Computed values

We ran r2SCAN+rVV10 shifted to the HSE06 gap on LaBiSe3 [P21/m] and found that its theoretical onset above band gap is 0.13 eV, its onset of direct absorption at 10 per μm is 2.18 eV, its direct absorption at 589 nm is 6.7 per μm and its efficiency of an ideal solar cell 0.5 μm thick by direct absorption is 28.3 %.

When Hf₃Ni₂AuZn₃ [P6̄2m] is calculated with DFT-r2SCAN, the volume is 16.0 Å³ per atom.

When C₁₄H₁₄O₃ [P1̄] is calculated with r2SCAN+rVV10, the gap slope with pressure is -48.7 meV/GPa, the theoretical gap slope with log volume is 0.66 eV, the theoretical least direct gap slope with log volume is 0.66 eV and the hydrostatic bulk modulus is 13.5 GPa.

When conduction-band electrons in GeP₇ [P2₁/c] is calculated with r2SCAN + spin-orbit coupling (remark: The undoped crystal's own electrons and holes change the coefficient by 10 μV/K or more up to 10¹⁹ per cm³ at 900 K, and the second set's often at heavier doping and lower temperature too. Those values hang on the gap, and on giving electrons and holes the same relaxation time. r2SCAN usually makes a gap too narrow. HSE06 gives these bands a gap of 1.12 eV), the Seebeck coefficient at 600 K (doping 1e+18 per cm³) is -649 μV/K, the Seebeck coefficient at 600 K (doping 1e+19 per cm³) is -460 μV/K, the Seebeck coefficient at 600 K (doping 1e+20 per cm³) is -266 μV/K and the Seebeck coefficient at 600 K (doping 1e+21 per cm³) is -105 μV/K.